CaLa₂Co₄Ga₂ [C2/m, no. 12] | r2SCAN meta-GGA | calcium electric field gradient (Vzz) -4.87 ×10²¹ V/m² | ηQ(Ca) 0.09 | magnitude of the Ca quadrupole coupling constant 4.80 MHz | highest Ca NQR frequency 1.03 MHz | lanthanum electric field gradient (Vzz) 14.1 ×10²¹ V/m² | ηQ(La) 0.81
Nb-1212 (Sr₂GdCu₂NbO₈) [I4/mcm, no. 140] | r2SCAN+U | strontium electric field gradient (Vzz) 1.14 ×10²¹ V/m² | ηQ(Sr) 0.62 | magnitude of the Sr quadrupole coupling constant 8.39 MHz | highest Sr NQR frequency 1.35 MHz | gadolinium electric field gradient (Vzz) -5.96 ×10²¹ V/m² | ηQ(Gd) 0.00
SmPd₂Ga [Pnma, no. 62] | r2SCAN meta-GGA | palladium electric field gradient (Vzz) -6.78 ×10²¹ V/m² | ηQ(Pd) 0.74 | magnitude of the Pd quadrupole coupling constant 108 MHz | highest Pd NQR frequency 29.9 MHz | gallium electric field gradient (Vzz) 5.32 ×10²¹ V/m² | ηQ(Ga) 0.11
Ca2YMg6 [P6/mmm] | r2SCAN meta-GGA | calcium electric field gradient (Vzz) -0.23 ×10²¹ V/m² | ηQ(Ca) 0.00 | magnitude of the Ca quadrupole coupling constant 0.229 MHz | highest Ca NQR frequency 0.049 MHz | yttrium electric field gradient (Vzz) -1.63 ×10²¹ V/m² | ηQ(Y) 0.00
Ag2MnSnS4 [I-42m] | r2SCAN meta-GGA | tin electric field gradient (Vzz) 1.78 ×10²¹ V/m² | ηQ(Sn) 0.05 | sulfur electric field gradient (Vzz) 12.2 ×10²¹ V/m² | ηQ(S) 0.23 | magnitude of the S quadrupole coupling constant 20.5 MHz | highest S NQR frequency 10.3 MHz
YCoGa2 [Pnma] | r2SCAN meta-GGA | gallium electric field gradient (Vzz) 7.03 ×10²¹ V/m² | ηQ(Ga) 0.68 | magnitude of the Ga quadrupole coupling constant 29.1 MHz | highest Ga NQR frequency 15.6 MHz
L12 TaRh₃ [Pm3̄m, no. 221] | r2SCAN meta-GGA | tantalum electric field gradient (Vzz) 0.00 ×10²¹ V/m² | rhodium electric field gradient (Vzz) -3.17 ×10²¹ V/m² | ηQ(Rh) 0.00
NbTcS₄ [Pm, no. 6] | r2SCAN+rVV10 | niobium electric field gradient (Vzz) -8.44 ×10²¹ V/m² | ηQ(Nb) 0.53 | magnitude of the Nb quadrupole coupling constant 65.3 MHz | highest Nb NQR frequency 10.6 MHz | technetium electric field gradient (Vzz) 10.7 ×10²¹ V/m² | ηQ(Tc) 0.17